Simulation summary

## MnCo2Al (Fm-3m)
LDA results
unit-cell volume: 172.3 Å³
number of atoms in the cell: 16
volume per atom: 10.77 Å³

## lithium hafnium nitride (Li7Hf14N18) (P-3, #147)
r²SCAN results
unit-cell volume: 478.9 Å³
number of atoms in the cell: 39

## TaCo2Ga (P4/mmm)
r²SCAN results
unit-cell volume: 52.61 Å³
number of formula units Z: 1
volume per atom: 13.15 Å³

## Na2ScIO6 (R-3, #148)
r²SCAN results
unit-cell volume (hexagonal axes): 349.5 Å³
number of atoms in the cell: 30
volume per atom: 11.65 Å³

## strontium lead titanium oxide (SrPbTi2O6) (R3m, #160)
r²SCAN results
unit-cell volume (hexagonal axes): 367.2 Å³
number of formula units Z: 3

## Gd-Ir-Al compound GdIrAl2 (Cmcm, #63)
r²SCAN results
unit-cell volume (16 atoms): 308.5 Å³

## A-site-ordered perovskite BaLaCo2O6 (P4/mmm, #123)
r²SCAN results
unit-cell volume: 115.7 Å³
number of atoms in the cell: 10
volume per atom: 11.57 Å³

## Co-Ni-Zn compound CoNiZn2 (P4/mmm, #123)
PET-OMat-S (machine-learned potential) results
unit-cell volume (4 atoms): 47.72 Å³

## indium bromide (InBr) (Cmcm, #63)
r²SCAN results
unit-cell volume: 260.4 Å³
number of formula units Z: 4

## Sc6Ir3Cu2Ag (Immm)
r²SCAN results
unit-cell volume (24 atoms): 411.3 Å³

## CSi3 (Cmcm, #63)
r²SCAN results
unit-cell volume: 237.8 Å³
number of formula units Z: 4

## ceria (CeO2) (Fm-3m, #225)
r2SCAN+U results
unit-cell volume: 160.8 Å³
number of formula units Z: 4

## InGa3As4 (P-43m)
GFN1-xTB (tight binding) results
unit-cell volume: 194.4 Å³
number of formula units Z: 1
volume per atom: 24.30 Å³

## BiPdZr8As3Te8 (R-3m, #166)
r²SCAN results
unit-cell volume (hexagonal axes): 1630 Å³
number of formula units Z: 3
volume per atom: 25.87 Å³

## potassium silver manganese fluoride (K2AgMnF6) (Fm-3m, #225)
CHGNet 0.3.0 (machine-learned potential) results
unit-cell volume (40 atoms): 659.4 Å³

## Ni-Pt-Sn compound Ni2PtSn (P4/mmm, #123)
r²SCAN results
unit-cell volume: 55.48 Å³
number of atoms in the cell: 4

## AuBO2 (P2_1, #4)
r²SCAN results
unit-cell volume (Z = 20): 1002 Å³
volume per atom: 12.53 Å³

## indium nitride (InN) (F-43m, #216)
r²SCAN results
unit-cell volume (8 atoms): 124.9 Å³
volume per atom: 15.62 Å³

## yttrium manganese molybdenum oxide (Y18MnMo5O36) (P1, #1)
r2SCAN+U results
unit-cell volume: 853.2 Å³
number of atoms in the cell: 60
volume per atom: 14.22 Å³

## Na-Sn-Bi compound Na2SnBi5 (I4/mmm, #139)
GGA-PBEsol results
unit-cell volume: 458.3 Å³
number of atoms in the cell: 16

## Hf-Sc-Al compound HfScAl3 (C2, #5)
GGA-PBEsol results
unit-cell volume: 730.5 Å³
number of formula units Z: 8
volume per atom: 18.26 Å³

## zinc molybdenum telluride (ZnMo3Te4) (P1, #1)
r2SCANh results
unit-cell volume (16 atoms): 388.0 Å³

## ordered Mo0.5W0.5GeSi (C2/m, #12)
GGA-PBEsol results
unit-cell volume (12 atoms): 169.0 Å³

## GeIr2O6 (Pmma)
r²SCAN results
unit-cell volume: 369.0 Å³
number of atoms in the cell: 36

## ZnAl2GeO6 (P4/mmm)
MACE-MPA-0 (machine-learned potential) results
unit-cell volume (Z = 1): 111.1 Å³

## Ti4PdPt3 (Fmm2)
r²SCAN results
unit-cell volume (32 atoms): 494.5 Å³

## Mg4ZnO5 (R3m)
GGA-PBEsol results
unit-cell volume (hexagonal axes): 357.4 Å³
number of formula units Z: 3

## In3Ga2BP6 (P3m1, #156)
GFN1-xTB (tight binding) results
unit-cell volume (12 atoms): 271.3 Å³
volume per atom: 22.61 Å³

## hafnium titanium selenide (HfTiSe4) (P-3m1, #164)
rev-vdW-DF2 results
unit-cell volume: 138.8 Å³
number of formula units Z: 1

## Ag5Hg4P8Cl5 (C2/m, #12)
r2SCAN+rVV10 results
unit-cell volume: 959.6 Å³
number of formula units Z: 2

## tantalum germanide (Ta2Ge) (Pnma, #62)
GGA-PBE results
unit-cell volume: 205.8 Å³
number of atoms in the cell: 12

## TeSe2 (P-3m1, #164)
r2SCAN+rVV10 results
unit-cell volume (3 atoms): 82.29 Å³
volume per atom: 27.43 Å³